First-principles data

B3LYP run on orthorhombic EuF₃ finished: unit-cell volume (Z = 4) = 210.7 Å³
r2SCAN+rVV10 run on Co2 In1 Se2 in I4/mmm finished: unit cell volume (10 atoms) = 198.5 Å³
HSE06+D3(BJ) run on NbS2 in P63/mmc finished: conventional cell volume = 211.2 Å³, number of formula units Z = 4
MACE-MPA-0 (machine-learned potential) run on Au2 Sb1 Zn1 in R3m finished: cell volume V (hexagonal axes) = 257.5 Å³, number of formula units Z = 3